formula	symmetry	system	theory	remark	result	lab value
Ta$_2$TeSe$_8$	I422, no. 97	-	r2SCAN+rVV10	-	volume 26.2 Å³/atom	-
tetragonal Nb$_4$O$_5$(101)/orthorhombic AlInN$_2$(110) [wurtzite (10-10)]	-	-	r2SCAN+rVV10	this method failed a lab check: work of separation	work of separation 2.11 J/m²	-
Ca$_3$CsO	Cmcm, no. 63	-	r2SCAN	the magnetic order is undecided	largest atomic moment 0.07 μB; magnetisation 0.00 T; size of the spin polarisation at Fermi level 0.00 %	-
4H SiC(11$\bar{2}$0) deposited on orthorhombic Sr$_2$Ge(100)	-	-	r2SCAN+rVV10 with HSE06 band edges	-	valence offset (film less substrate) -0.914 eV; conduction offset (film less substrate) 1.44 eV	-
Hf2NbV5S12	P1	-	r2SCAN	-	formation energy -1.15 eV/atom	-
Al$_3$Mo$_4$Sc$_2$C$_3$	Cmcm, no. 63	-	r2SCAN	-	states at the Fermi level 0.56 per eV per atom	-
CoSrAsO$_6$	P312, no. 149	-	HSE06	-	electronic permittivity 5.23; refractive index 2.29; birefringence 0.641; reflectance below the gap 0.153; electronic polarisability 15.6 Å³ per formula unit	-
SnS	P21/m	+2% biaxial strain in the (001) plane, other dimensions held	r2SCAN+rVV10	-	electron effective mass 0.23 m_e	unstrained SnS (Pnma): electron mass = 0.45 m_e (density-of-states, approximate)
ZnMgSeS	R3m, no. 160	-	r2SCAN with HSE06 band edges	-	p type limit above valence band -0.17 eV; n type limit below conduction band -0.12 eV	-
AgCuCdSiS4	Pc	-	r2SCAN	-	electronic permittivity by r2SCAN 6.31	-
bismuth tellurochloride	P6$_3$mc, no. 186	ultrathin sheet, 3-layer slab	r2SCAN+D3(BJ)	-	cleavage energy 0.34 J/m2	-
ZnAuSb$_2$	Cm, no. 8	-	r2SCAN	-	electrons per atom (filled shells, Au 5d) 9.7; band centre from the Fermi level (filled shells, Au 5d) -4.68 eV; electrons per atom (filled shells, Zn 3d) 10; band centre from the Fermi level (filled shells, Zn 3d) -7.46 eV; electrons per atom (filled shells, Sb 5s) 1.8; band centre from the Fermi level (filled shells, Sb 5s) -9.13 eV	-
Fe$_2$MoP$_{12}$	Pbcn, no. 60	-	r2SCAN shifted to the HSE06 gap	-	refractive index at 589 nm (along a) 4.82; refractive index at 589 nm (along b) 4.76; refractive index at 589 nm (along c) 4.60	-
Ti6In2S	P-62m	-	r2SCAN	-	formation energy -0.53 eV/atom	-
Cu$_2$Rb$_6$O$_5$	Cm, no. 8	-	r2SCAN	-	formation energy -1.12 eV/atom	-
Zr$_2$NH$_2$	P$\bar{3}$m1, no. 164	-	r2SCAN	-	absorption of a small sphere in water (400 to 700 nm) 25 μm²/μm³; absorption of a small sphere in water (700 to 1350 nm) 4.3 μm²/μm³	-
cobalt dioxide	Pnnm, no. 58	-	r2SCAN	-	shear modulus 144 GPa; Young's modulus 362 GPa	-
aluminum niobate	Pnc2, no. 30	-	PBEsol	-	lowest optical phonon at the zone centre (negative if imaginary) 144.2 cm⁻¹; mean electronic relative permittivity 5.118; long-wavelength refractive index (mean over directions) 2.262	-
TlCs$_4$Br$_5$	I4, no. 79	-	HSE06	-	calculated band gap 4.75 eV	-
GaBa$_2$AsTe$_5$	Pnma, no. 62	-	r2SCAN+rVV10	-	distance to the next valence band 0.00 eV	-
Sr3Gd4O9	R3	-	r2SCAN	-	rms displacement along one axis at 0 K (Sr) 0.042 Å; rms displacement along one axis at 0 K (Gd) 0.031 Å; rms displacement along one axis at 0 K (O) 0.063 Å	-
W$_3$Ti	Fm$\bar{3}$m, no. 225	-	r2SCAN	-	strongest Raman line 158 cm-1	-
Sr3In2O6	I4/mmm	holes	HSE06 + SOC	-	Seebeck coefficient at 600 K (doping 1e+18 per cm³) 631 μV/K; Seebeck coefficient at 600 K (doping 1e+19 per cm³) 433 μV/K; Seebeck coefficient at 600 K (doping 1e+20 per cm³) 238 μV/K; Seebeck coefficient at 600 K (doping 1e+21 per cm³) 71 μV/K	-
PtFeV$_6$	Pm$\bar{3}$, no. 200	-	r2SCAN	-	magnetic moment 0.00 μB/atom	-
hafnium lutetium oxynitride glass (Lu/(Hf+Lu) = 0.32, N/(N+O) = 0.5)	-	-	r2SCAN+rVV10	a learned potential made the glass; this method failed its lab check; its conductivities tend to be low	Allen-Feldman thermal conductivity (100 K) 0.393 W/(m K); Allen-Feldman thermal conductivity (150 K) 0.518 W/(m K); Allen-Feldman thermal conductivity (200 K) 0.615 W/(m K); Allen-Feldman thermal conductivity (250 K) 0.686 W/(m K); Allen-Feldman thermal conductivity (400 K) 0.802 W/(m K); Allen-Feldman thermal conductivity (500 K) 0.838 W/(m K)	-
Mo$_5$Cu$_4$O$_{17}$	P$\bar{1}$, no. 2	-	r2SCAN + SOC	The undoped crystal's own electrons and holes change the coefficient by 10 μV/K or more up to 10¹⁸ per cm³ at 600 K and up to 10²⁰ at 900 K, and the second set's often at heavier doping and lower temperature too. Those values, of which some even have their sign reversed, hang on the gap, and on giving electrons and holes the same relaxation time. r2SCAN usually makes a gap too narrow. HSE06 gives these bands a gap of 1.66 eV; The holes are so heavy that they may hop rather than move in bands, which the calculation assumes	undoped conductivity over relaxation time (best conducting, 600 K) 0.0014 ×10¹⁸ per Ω m s; undoped conductivity over relaxation time (best conducting, 900 K) 0.028 ×10¹⁸ per Ω m s; undoped conductivity over relaxation time (second, 600 K) 0.0012 ×10¹⁸ per Ω m s; undoped conductivity over relaxation time (second, 900 K) 0.023 ×10¹⁸ per Ω m s; undoped conductivity over relaxation time (third, 600 K) 0.00076 ×10¹⁸ per Ω m s; undoped conductivity over relaxation time (third, 900 K) 0.015 ×10¹⁸ per Ω m s	-
Mn$_3$OF$_5$	P1, no. 1	-	r2SCAN+U	-	calculated band gap 0.00 eV	-
IrLaCa$_2$	Cmcm, no. 63	-	r2SCAN+rVV10	-	plasma frequency 1.80 eV; rms Fermi velocity 2.99 ×10⁵ m/s; resistivity times mean free path 48.6 ×10⁻¹⁶ Ω m²; lowest plasma frequency 1.63 eV; highest plasma frequency 1.89 eV; resistivity times mean free path along best axis 41.0 ×10⁻¹⁶ Ω m²	-
YNaTeSe	R3m, no. 160	-	r2SCAN+rVV10	-	energy above hull 16 meV/atom; cohesive energy 4.44 eV/atom; density 4.71 g/cm³; formation energy with spin-orbit coupling -1.765 eV/atom	-
GaPtTa	F$\bar{4}$3m, no. 216	uniaxial strain ε = -1% along [110]	PET-OMAD-S (machine-learned potential)	-	volume 17.9 Å³/atom	-
Co$_9$Hf$_2$Sc	R$\bar{3}$m, no. 166	-	r2SCAN	-	states at the Fermi level per eV per atom of its element (Sc 3d) 0.61; states at the Fermi level per eV per atom of its element (Hf 5d) 0.54; states at the Fermi level per eV per atom of its element (Co 3d) 0.99	-
molybdenum(III) oxide	R$\bar{3}$c, no. 167	-	HSE06	-	free path beyond which half of the heat is carried at 300 K by the Boltzmann equation in HSE06 87.5 nm; share of the heat-carrying phonons' scattering that is by four-phonon collisions at 300 K by the Boltzmann equation in HSE06 0.8 %	-